At the r2SCAN + spin-orbit coupling level, valence-band holes in TlSbF6 [R-3m] shows a thermoelectric power at 900 K and a carrier density of 1e+18 cm⁻³ of 829 μV/K, a thermoelectric power at 900 K and a carrier density of 1e+19 cm⁻³ of 631 μV/K, a thermoelectric power at 900 K and a carrier density of 1e+20 cm⁻³ of 432 μV/K and a thermoelectric power at 900 K and a carrier density of 1e+21 cm⁻³ of 232 μV/K.

According to r2SCAN + spin-orbit coupling, electron carriers in RbAuF4 [I4/mcm] (remark: The electrons are so heavy that they may hop rather than move in bands, which the calculation assumes) has a thermoelectric power at 900 K and a carrier density of 1e+18 cm⁻³ of -810 μV/K, a thermoelectric power at 900 K and a carrier density of 1e+19 cm⁻³ of -612 μV/K, a thermoelectric power at 900 K and a carrier density of 1e+20 cm⁻³ of -413 μV/K and a thermoelectric power at 900 K and a carrier density of 1e+21 cm⁻³ of -212 μV/K.

At the r2SCAN + spin-orbit coupling level, valence-band holes in Rb2TeSe2 [Cmc2_1] (remark: The undoped crystal's own electrons and holes change the coefficient by 10 μV/K or more up to 10¹⁹ per cm³ at 900 K, and the second set's often at heavier doping and lower temperature too. Those values hang on the gap, and on giving electrons and holes the same relaxation time. r2SCAN usually makes a gap too narrow. HSE06 gives these bands a gap of 1.41 eV) shows a thermoelectric power at 900 K and a carrier density of 1e+18 cm⁻³ of 64 μV/K, a thermoelectric power at 900 K and a carrier density of 1e+19 cm⁻³ of 512 μV/K, a thermoelectric power at 900 K and a carrier density of 1e+20 cm⁻³ of 332 μV/K and a thermoelectric power at 900 K and a carrier density of 1e+21 cm⁻³ of 141 μV/K.

According to HSE06 + spin-orbit coupling, electrons in NaReO4 [I41/a] has a thermoelectric power at 900 K and a carrier density of 1e+18 cm⁻³ of -767 μV/K, a thermoelectric power at 900 K and a carrier density of 1e+19 cm⁻³ of -568 μV/K, a thermoelectric power at 900 K and a carrier density of 1e+20 cm⁻³ of -370 μV/K and a thermoelectric power at 900 K and a carrier density of 1e+21 cm⁻³ of -179 μV/K.

At the r2SCAN + spin-orbit coupling level, valence-band holes in InGeTaO6 [P-31c] shows a thermoelectric power at 900 K and a carrier density of 1e+18 cm⁻³ of 881 μV/K, a thermoelectric power at 900 K and a carrier density of 1e+19 cm⁻³ of 683 μV/K, a thermoelectric power at 900 K and a carrier density of 1e+20 cm⁻³ of 484 μV/K and a thermoelectric power at 900 K and a carrier density of 1e+21 cm⁻³ of 286 μV/K.

According to r2SCAN + spin-orbit coupling, electron carriers in AgRhF4 [P2_1/c] (remark: The undoped crystal's own electrons and holes change the coefficient by 10 μV/K or more up to 10¹⁸ per cm³ at 600 K and up to 10¹⁹ at 900 K, and the second set's often at heavier doping and lower temperature too. Those values hang on the gap, and on giving electrons and holes the same relaxation time. r2SCAN usually makes a gap too narrow. HSE06 gives these bands a gap of 2.27 eV) has a thermoelectric power at 900 K and a carrier density of 1e+18 cm⁻³ of -15 μV/K, a thermoelectric power at 900 K and a carrier density of 1e+19 cm⁻³ of -401 μV/K, a thermoelectric power at 900 K and a carrier density of 1e+20 cm⁻³ of -404 μV/K and a thermoelectric power at 900 K and a carrier density of 1e+21 cm⁻³ of -211 μV/K.

According to HSE06, electron carriers in TmNbO4 [C2/c] has a thermoelectric power at 900 K and a carrier density of 1e+18 cm⁻³ of -816 μV/K, a thermoelectric power at 900 K and a carrier density of 1e+19 cm⁻³ of -618 μV/K, a thermoelectric power at 900 K and a carrier density of 1e+20 cm⁻³ of -420 μV/K and a thermoelectric power at 900 K and a carrier density of 1e+21 cm⁻³ of -226 μV/K.

According to r2SCAN + spin-orbit coupling, valence-band holes in La2Si2O7 [P2_1/c] has a thermoelectric power at 900 K and a carrier density of 1e+18 cm⁻³ of 847 μV/K, a thermoelectric power at 900 K and a carrier density of 1e+19 cm⁻³ of 649 μV/K, a thermoelectric power at 900 K and a carrier density of 1e+20 cm⁻³ of 451 μV/K and a thermoelectric power at 900 K and a carrier density of 1e+21 cm⁻³ of 259 μV/K.